Calculations on tetragonal SnCuTi2 (P4/mmm) with LDA yield a volume of the conventional unit cell of 61.91 Å³, a number of atoms in the cell of 4 and a volume per atom of 15.48 Å³.

Calculations on Cs2MgFeH6 (P-3m1) with r2SCAN yield a unit cell volume of 164.3 Å³, a number of formula units Z of 1 and a volume per atom of 16.43 Å³.